Computed values

According to r2SCAN, rhombohedral BiAlO3 in R3c, rhombohedral has a unit cell volume (hexagonal axes) of 330.5 Å³, a number of atoms in the cell of 30 and a volume per atom of 11.02 Å³. According to PET-OMAD-S (machine-learned potential), V2O5 in C2/m has a unit cell volume of 198.7 Å³ and a number of formula units Z of 2. According to r2SCAN, orthorhombic Ru3Au5 intermetallic in Cmmm, orthorhombic has a unit cell volume of 262.1 Å³ and a number of formula units Z of 2. According to r2SCAN, orthorhombic GdPdZn2 intermetallic in Cmcm, orthorhombic has a unit cell volume of 294.4 Å³, a number of atoms in the cell of 16 and a volume per atom of 18.40 Å³. At the r2SCAN level, tetragonal Nb2WMo intermetallic in P4/mmm, tetragonal shows a unit cell volume of 66.93 Å³, a number of atoms in the cell of 4 and a volume per atom of 16.73 Å³. At the SCAN level, RbBiS2 in R3m shows a unit cell volume (hexagonal axes) of 345.7 Å³ and a number of formula units Z of 3. According to r2SCAN, orthorhombic Ni2Pt2Cu intermetallic in Immm, orthorhombic has a unit cell volume (Z = 2) of 128.0 Å³. At the LDA level, FeCoC2O6 in R-3 shows a unit cell volume (hexagonal axes) of 262.8 Å³, a number of atoms in the cell of 30 and a volume per atom of 8.759 Å³. At the r2SCAN level, TiNbGe in Ima2 shows a unit cell volume of 198.5 Å³ and a number of formula units Z of 4. At the r2SCAN+rVV10 level, Sr2TaTiNi2As4 in C222 shows a unit cell volume of 404.5 Å³ and a number of atoms in the cell of 20. According to PBEsol, 3R-CuAlO2 has a unit cell volume (hexagonal axes) of 118.9 Å³ and a number of atoms in the cell of 12. At the PET-MAD-S 1.6 (machine-learned potential) level, ScTi4TaGa8 in C2/m shows a unit cell volume (28 atoms) of 456.2 Å³ and a volume per atom of 16.29 Å³. According to PBE+D3(BJ), epsilon-GaSe has a unit cell volume of 195.4 Å³, a number of atoms in the cell of 8 and a volume per atom of 24.42 Å³. At the MACE-MPA-0+D3(BJ) (machine-learned potential) level, rhombohedral ScHO2 in R-3m, rhombohedral shows a unit cell volume (hexagonal axes, Z = 3) of 120.5 Å³ and a volume per atom of 10.04 Å³. According to r2SCAN, TmMnGe in P4/nmm has a unit cell volume of 114.8 Å³, a number of atoms in the cell of 6 and a volume per atom of 19.14 Å³. At the MACE-MPA-0 (machine-learned potential) level, rhombohedral barium strontium lutetium oxide BaSr2Lu4O9 in R3, rhombohedral shows a unit cell volume (hexagonal axes) of 754.4 Å³ and a number of atoms in the cell of 48. According to HSEsol, monoclinic Pb7Ga16CrTe16Se16 in C2, monoclinic has a unit cell volume (Z = 2) of 3210 Å³. At the r2SCAN+U level, orthorhombic titanium vanadium oxide Ti2VO4 in Fdd2, orthorhombic shows a unit cell volume (Z = 8) of 594.7 Å³ and a volume per atom of 10.62 Å³. At the r2SCAN level, tetragonal MgAu3 intermetallic in I4/mmm, tetragonal shows a unit cell volume of 276.3 Å³ and a number of atoms in the cell of 16. At the r2SCAN level, orthorhombic calcium hafnium oxide Ca2HfO4 in Pbam, orthorhombic shows a unit cell volume (Z = 2) of 183.6 Å³. According to PBEsol, cubic KLiGeCl6 in F-43m, cubic has a unit cell volume of 864.0 Å³, a number of formula units Z of 4 and a volume per atom of 24.00 Å³. According to r2SCAN, trigonal Zn2PCl in P3m1, trigonal has a unit cell volume of 89.94 Å³ and a number of formula units Z of 1. At the r2SCAN level, tetragonal lanthanum gold aluminum germanide La2Au3Al4Ge in P-4m2, tetragonal shows a unit cell volume of 206.8 Å³, a number of formula units Z of 1 and a volume per atom of 20.68 Å³. At the SevenNet-0 (machine-learned potential) level, Al4AsP3 in Pm-3m shows a unit cell volume of 135.3 Å³ and a number of atoms in the cell of 8.